Q: What does DFT (r2SCAN) give for Sn2Zn2Mg2La in R-3m?
A: The C11 is 94.9 GPa, the C12 is 42.8 GPa, the C13 is 30.3 GPa, the C33 is 109 GPa, the C44 is 42.2 GPa and the C14 is 18.6 GPa.

Q: What does hybrid DFT (HSE06) give for a substitutional Sb impurity at the Ta site (Sb_{Ta}) in a-O0.7143Ta0.2857 (remark: this method missed its lab check; a learned potential made the glass)?
A: The std. dev. over sites, vertical level vs. VBM, +1 → 0 is 0.31 eV, the std. dev. over sites, vertical level vs. VBM, -1 → 0 is 0.57 eV, the std. dev. over sites, vertical level vs. VBM, -1 → -2 is 0.40 eV and the std. dev. over sites, vertical level vs. VBM, -2 → -1 is 0.57 eV.

Task: estimate the DFT (r2SCAN) result for Rh2MgBa3O9 in P6_3/mmc.
Answer: rms displacement of O along c at 298 K 0.090 Å and square root of the mean-square displacement (MSD) of O along an axis normal to c at 298 K 0.088 Å

Task: estimate the DFT (r2SCAN) result for ZnCuPdSc in F-43m.
Answer: minimum palladium–zinc bond distance d_min 2.70 Å, minimum scandium–copper bond distance d_min 2.70 Å and minimum scandium–palladium bond distance d_min 2.70 Å

Task: estimate the DFT (r2SCAN) result for AgCa2Ge in P4/mmm.
Answer: perceptual lightness L* 79, a* coordinate in CIELAB color space 1, CIELAB b* 7 and CIELAB chroma C* 7

Q: What does MACE-MPA-0 (machine-learned potential) give for WMoSiGe3 in Cm (-0.5% uniaxial strain along [100]) (remark: without LO-TO splitting)?
A: The highest Γ-point phonon frequency is 308 cm-1.

Q: What does DFT (r2SCAN) give for the Cu 2p core level of YCuO3 in Pbcm (reference: copper, in space group 225)?
A: The core-level shift in the initial-state approximation is 0.71 eV.

Task: estimate the DFT (r2SCAN) result for BaPb(BO3)2 in R-3.
Answer: ΔE(VB1–VB2) 0.11 eV

Q: What does r2SCAN with spin–orbit coupling give for Cu2SnS3 (dicopper tin trisulfide) in Cmc2_1 (remark: The undoped crystal's own electrons and holes change the coefficient by 10 μV/K or more up to 10¹⁹ per cm³ at 300 K, up to 10²⁰ at 600 K and up to 10²⁰ at 900 K, and the second set's often at heavier doping and lower temperature too. Those values, of which some even have their sign reversed, hang on the gap, and on giving electrons and holes the same relaxation time. r2SCAN usually makes a gap too narrow. HSE06 gives these bands a gap of 0.70 eV)?
A: The 300 K conductivity-to-relaxation-time ratio (undoped) is 0.51 ×10¹⁸ per Ω m s, the 600 K conductivity-to-relaxation-time ratio (undoped) is 1.7 ×10¹⁸ per Ω m s and the 900 K conductivity-to-relaxation-time ratio (undoped) is 3.2 ×10¹⁸ per Ω m s.

Task: estimate the r2SCAN+rVV10 with HSE06 band edges result for MgGeAs2 (100)/Ba2ZnO3 (001).
Answer: valence band offset ΔEv (positive if lower in Ba2ZnO3) 2.69 eV and conduction band offset ΔEc (positive if lower in Ba2ZnO3) -0.268 eV

Task: estimate the r2SCAN+U result for MnCo3O8 in P6_3mc.
Answer: calculated density 5.22 g/cm³ and ΔE vs. competing phases 153 meV per atom

Task: estimate the DFT (r2SCAN) result for Zn3Y2Ge4 in Cmce.
Answer: bare conduction-electron plasma energy Ep 4.38 eV, lowest bare plasma energy over all polarisations 2.78 eV, lowest plasmon energy 15.06 eV, localized surface plasmon resonance quality factor −ε1/ε2 at 633 nm 0.06, solar energy absorption of an opaque layer 37 % and T_lum (film thickness 10 nm) 18 %